| Formula | Symmetry | Functional | Result |
|---|---|---|---|
| RhAuBi2 | P-3m1 | r2SCAN meta-GGA | phonon-limited resistivity along the most conductive direction at room temperature 17.74 μΩ·cm; ratio of the resistivity along the least conductive direction to that along the most conductive 1.98; phonon-limited resistivity at 77 K from the Ziman formula (r2SCAN) 4.66 μΩ·cm; temperature coefficient of the phonon-limited resistivity at room temperature in r2SCAN 0.34 % per K; electron transport lifetime τ$_{tr}$ at room temperature (Drude model, r2SCAN) 6.5 fs; intraband plasma energy at the r2SCAN level 5.95 eV |
| PtCd | P4/mmm | GGA-PBEsol | phonon-limited resistivity along the most conductive direction at room temperature 2.57 μΩ·cm; ratio of the resistivity along the least conductive direction to that along the most conductive 1.70; electron-phonon resistivity at 77 K in the Ziman approximation 0.74 μΩ·cm; temperature coefficient of resistivity (TCR) due to electron-phonon scattering at room temperature 0.34 % per K; Drude relaxation time at room temperature 26.8 fs; unscreened plasma energy ħω_p calculated with the PBEsol functional 7.17 eV |
| CaCu5-type YFe$_{5}$ | - | GGA-PBEsol | phonon-limited resistivity along the most conductive direction at room temperature 14.51 μΩ·cm; average current spin polarisation with electron–phonon scattering alone 6 %; abs(mean current spin polarization), e–ph scattering only 6 %; maximum spin polarization of the phonon-limited current over all directions 11 % |
| Ti3C2 | Immm | GGA-PBEsol | phonon-limited resistivity along the most conductive direction at room temperature 15.53 μΩ·cm; ratio of the resistivity along the least conductive direction to that along the most conductive 1.86; electron-phonon resistivity at 77 K in the Ziman approximation 1.02 μΩ·cm; temperature coefficient of resistivity (TCR) due to electron-phonon scattering at room temperature 0.49 % per K; Drude relaxation time at room temperature 16.5 fs; unscreened plasma energy ħω_p calculated with the PBEsol functional 3.94 eV |
| Ta$_{4}$NiGe | I422, #97 | GGA-PBEsol | phonon-limited resistivity along the most conductive direction at room temperature 64.87 μΩ·cm; ratio of the resistivity along the least conductive direction to that along the most conductive 1.66; square-wire resistivity ρ (w = 8 nm, T = 300 K) 83.0 μΩ·cm |
| ScCoGa5 | P4/mmm | GGA-PBEsol | phonon-limited resistivity along the most conductive direction at room temperature 11.76 μΩ·cm; ratio of the resistivity along the least conductive direction to that along the most conductive 1.83; electron-phonon resistivity at 77 K in the Ziman approximation 1.98 μΩ·cm; temperature coefficient of resistivity (TCR) due to electron-phonon scattering at room temperature 0.37 % per K; Drude relaxation time at room temperature 15.5 fs; unscreened plasma energy ħω_p calculated with the PBEsol functional 4.77 eV |
| WNiP$_{2}$ | P6$_{3}$/mmc, #194 | GGA-PBEsol | phonon-limited resistivity along the most conductive direction at room temperature 20.06 μΩ·cm; ratio of the resistivity along the least conductive direction to that along the most conductive 1.09; square-wire resistivity ρ (w = 8 nm, T = 300 K) 38.6 μΩ·cm |
| Zr$_{3}$Bi | Pm-3n, #223 | GGA-PBEsol | phonon-limited resistivity along the most conductive direction at room temperature 109.25 μΩ·cm; ratio of the resistivity along the least conductive direction to that along the most conductive 1.00; electron-phonon resistivity at 77 K in the Ziman approximation 22.14 μΩ·cm; temperature coefficient of resistivity (TCR) due to electron-phonon scattering at room temperature 0.35 % per K; Drude relaxation time at room temperature 2.7 fs; unscreened plasma energy ħω_p calculated with the PBEsol functional 4.04 eV |
| ScNi2B2C | I4/mmm | GGA-PBEsol | phonon-limited resistivity along the most conductive direction at room temperature 44.01 μΩ·cm; ratio of the resistivity along the least conductive direction to that along the most conductive 1.05; electron-phonon resistivity at 77 K in the Ziman approximation 5.71 μΩ·cm; temperature coefficient of resistivity (TCR) due to electron-phonon scattering at room temperature 0.406 % per K; Drude relaxation time at room temperature 5.4 fs; unscreened plasma energy ħω_p calculated with the PBEsol functional 4.49 eV |
| BaPtSn$_{3}$ | I4mm, #107 | GGA-PBEsol | phonon-limited resistivity along the most conductive direction at room temperature 18.69 μΩ·cm; ratio of the resistivity along the least conductive direction to that along the most conductive 1.43; electron-phonon resistivity at 77 K in the Ziman approximation 4.21 μΩ·cm; temperature coefficient of resistivity (TCR) due to electron-phonon scattering at room temperature 0.346 % per K; Drude relaxation time at room temperature 13.3 fs; unscreened plasma energy ħω_p calculated with the PBEsol functional 4.21 eV |
| SrPt$_{3}$AlSi | P-6m2, #187 | GGA-PBEsol | phonon-limited resistivity along the most conductive direction at room temperature 9.17 μΩ·cm; ratio of the resistivity along the least conductive direction to that along the most conductive 3.52; electron-phonon resistivity at 77 K in the Ziman approximation 3.44 μΩ·cm; temperature coefficient of resistivity (TCR) due to electron-phonon scattering at room temperature 0.35 % per K; Drude relaxation time at room temperature 7.7 fs; unscreened plasma energy ħω_p calculated with the PBEsol functional 6.02 eV |
| Cu5Al | P-62m | GGA-PBEsol | phonon-limited resistivity along the most conductive direction at room temperature 3.00 μΩ·cm; ratio of the resistivity along the least conductive direction to that along the most conductive 1.29; electron-phonon resistivity at 77 K in the Ziman approximation 0.50 μΩ·cm; temperature coefficient of resistivity (TCR) due to electron-phonon scattering at room temperature 0.37 % per K; Drude relaxation time at room temperature 22.0 fs; unscreened plasma energy ħω_p calculated with the PBEsol functional 7.93 eV |
| NaPdH2 | P4/mmm | GGA-PBEsol | phonon-limited resistivity along the most conductive direction at room temperature 3.25 μΩ·cm; ratio of the resistivity along the least conductive direction to that along the most conductive 3.74; square-wire resistivity ρ (w = 8 nm, T = 300 K) 8.3 μΩ·cm |
| LaRh2Ge2 | I4/mmm | GGA-PBEsol | phonon-limited resistivity along the most conductive direction at room temperature 14.89 μΩ·cm; ratio of the resistivity along the least conductive direction to that along the most conductive 2.59; square-wire resistivity ρ (w = 8 nm, T = 300 K) 22.6 μΩ·cm |
| TiGaAl$_{2}$ | I4/mmm, #139 | GGA-PBEsol | phonon-limited resistivity along the most conductive direction at room temperature 9.73 μΩ·cm; ratio of the resistivity along the least conductive direction to that along the most conductive 1.15; square-wire resistivity ρ (w = 8 nm, T = 300 K) 29.0 μΩ·cm; phonon-limited mass resistivity at room temperature 46.4 μΩ cm g/cm³ |
| La$_{2}$AlSi$_{2}$ | Immm, #71 | GGA-PBEsol | phonon-limited resistivity along the most conductive direction at room temperature 45.64 μΩ·cm; ratio of the resistivity along the least conductive direction to that along the most conductive 1.85; electron-phonon resistivity at 77 K in the Ziman approximation 9.55 μΩ·cm; temperature coefficient of resistivity (TCR) due to electron-phonon scattering at room temperature 0.37 % per K; Drude relaxation time at room temperature 6.2 fs; unscreened plasma energy ħω_p calculated with the PBEsol functional 3.57 eV |
| Zr$_{3}$Pb | Cmcm, #63 | GGA-PBEsol | phonon-limited resistivity along the most conductive direction at room temperature 50.39 μΩ·cm; ratio of the resistivity along the least conductive direction to that along the most conductive 1.36; electron-phonon resistivity at 77 K in the Ziman approximation 10.36 μΩ·cm; temperature coefficient of resistivity (TCR) due to electron-phonon scattering at room temperature 0.35 % per K; Drude relaxation time at room temperature 9.1 fs; unscreened plasma energy ħω_p calculated with the PBEsol functional 3.01 eV |
| BaCu | P6$_{3}$/mmc, #194 | GGA-PBEsol | phonon-limited resistivity along the most conductive direction at room temperature 23.62 μΩ·cm; ratio of the resistivity along the least conductive direction to that along the most conductive 1.34; square-wire resistivity ρ (w = 8 nm, T = 300 K) 47.4 μΩ·cm |
| BaZn$_{2}$Ge$_{2}$ | I4/mmm, #139 | GGA-PBEsol | phonon-limited resistivity along the most conductive direction at room temperature 35.38 μΩ·cm; ratio of the resistivity along the least conductive direction to that along the most conductive 1.49; electron-phonon resistivity at 77 K in the Ziman approximation 8.17 μΩ·cm; temperature coefficient of resistivity (TCR) due to electron-phonon scattering at room temperature 0.35 % per K; Drude relaxation time at room temperature 10.0 fs; unscreened plasma energy ħω_p calculated with the PBEsol functional 3.51 eV |
| TiTa$_{2}$C$_{2}$ | R-3m, #166 | GGA-PBEsol | phonon-limited resistivity along the most conductive direction at room temperature 15.87 μΩ·cm; ratio of the resistivity along the least conductive direction to that along the most conductive 1.06; square-wire resistivity ρ (w = 8 nm, T = 300 K) 44.4 μΩ·cm |
| Pd$_{4}$CuInSi | P4/mmm, #123 | GGA-PBEsol | phonon-limited resistivity along the most conductive direction at room temperature 5.89 μΩ·cm; ratio of the resistivity along the least conductive direction to that along the most conductive 1.68; electron-phonon resistivity at 77 K in the Ziman approximation 1.35 μΩ·cm; temperature coefficient of resistivity (TCR) due to electron-phonon scattering at room temperature 0.36 % per K; Drude relaxation time at room temperature 27.2 fs; unscreened plasma energy ħω_p calculated with the PBEsol functional 4.72 eV |
| Li$_{3}$Pd$_{2}$Pt | P-3m1, #164 | r2SCAN meta-GGA | phonon-limited resistivity along the most conductive direction at room temperature 2.97 μΩ·cm; ratio of the resistivity along the least conductive direction to that along the most conductive 4.06; phonon-limited resistivity at 77 K from the Ziman formula (r2SCAN) 0.65 μΩ·cm; temperature coefficient of the phonon-limited resistivity at room temperature in r2SCAN 0.365 % per K; electron transport lifetime τ$_{tr}$ at room temperature (Drude model, r2SCAN) 30.6 fs; intraband plasma energy at the r2SCAN level 6.35 eV |